At the MACE-MPA-0 (machine-learned potential) level, SnCu₂BeTe₄ (space group I-4, No. 82) shows an E_form of -0.22 eV/atom.